Calculations on OsB (P-6m2, No. 187) with TPSS yield a unit cell volume (Z = 1) of 20.73 Å³ and a volume per atom of 10.37 Å³. Calculations on HgGeF6 (R-3, No. 148) with r²SCAN+rVV10 yield a conventional cell volume (hexagonal axes) of 308.5 Å³ and a number of atoms in the cell of 24. With SevenNet-l3i5 (machine-learned potential), we obtain for Ti4C2GeAl (P-6m2, No. 187) a volume of the unit cell of 109.7 Å³ and a number of atoms in the cell of 8. With GGA-PBEsol, we obtain for LuAuGe (P6_3mc, No. 186) a unit cell volume of 116.7 Å³ and a number of atoms in the cell of 6. Calculations on Ir3Se5Br (Cm, No. 8) with r²SCAN+rVV10 yield a conventional cell volume of 364.5 Å³, a number of atoms in the cell of 18 and a volume per atom of 20.25 Å³. With r²SCAN, we obtain for Li2ScMg15Ge9 (F222, No. 22) a cell volume V (108 atoms) of 2312 Å³. With PET-OMat-S (machine-learned potential), we obtain for NbSn2Te6 (C2/m, No. 12) a volume of the conventional unit cell (18 atoms) of 564.7 Å³. Calculations on SrAl2Si2O8 (P-3, No. 147) with MS0 yield a unit cell volume (13 atoms) of 179.1 Å³ and a volume per atom of 13.78 Å³. Calculations on CaCo2O6 (P-31m, No. 162) with PET-OMat-S (machine-learned potential) yield a volume of the conventional unit cell (Z = 1) of 103.7 Å³. With WC, we obtain for LiZrPdGa (F-43m, No. 216) a cell volume (16 atoms) of 248.2 Å³. With GGA-PBE, we obtain for TiSiO4 (P-421m) a unit cell volume of 111.8 Å³ and a number of formula units Z of 2. Calculations on CdHfBr6 (P-31c, No. 163) with r²SCAN+rVV10 yield a conventional cell volume of 492.2 Å³ and a number of atoms in the cell of 16. Calculations on CO2 (P6_222, No. 180) with MACE-MPA-0 (machine-learned potential) yield a volume of the unit cell (Z = 3) of 77.60 Å³. Calculations on AlBAsSb (R3m, No. 160) with GGA-PBEsol (remark: doubtful: the cell's symmetry or starting geometry may have kept it from a lower structure) yield a unit cell volume (hexagonal axes, 12 atoms) of 247.1 Å³. Calculations on Fe2GaAl (I4/mmm) with r²SCAN yield a conventional cell volume of 101.3 Å³ and a number of formula units Z of 2. With r²SCAN, we obtain for TaMn2 (P6_3/mmc, No. 194) a conventional cell volume (12 atoms) of 154.0 Å³. Calculations on Ag2InBi3 (Amm2, No. 38) with GGA-PBEsol yield a unit cell volume (12 atoms) of 306.3 Å³. Calculations on Hf4GaGe (I422, No. 97) with r²SCAN yield a unit cell volume of 231.8 Å³ and a number of atoms in the cell of 12. With DFT-LDA, we obtain for Pb2HgTe3 (Immm, No. 71) a unit-cell volume (Z = 2) of 362.1 Å³ and a volume per atom of 30.18 Å³. Calculations on In3GaBr4 (Pmma, No. 51) with r²SCAN+rVV10 yield a cell volume V of 492.6 Å³, a number of formula units Z of 2 and a volume per atom of 30.79 Å³. With HSE, we obtain for Ba2SrSc (F-43m, No. 216) a unit cell volume (16 atoms) of 772.3 Å³. With r²SCAN+rVV10, we obtain for Na2LiTaSe4 (P-42m) a conventional cell volume (Z = 1) of 309.0 Å³ and a volume per atom of 38.62 Å³. Calculations on Ca2MgP2 (P21/c) with r²SCAN yield a unit cell volume (Z = 4) of 468.4 Å³. Calculations on orthorhombic CaZrO3 with r²SCAN yield a unit-cell volume of 257.8 Å³ and a number of atoms in the cell of 20.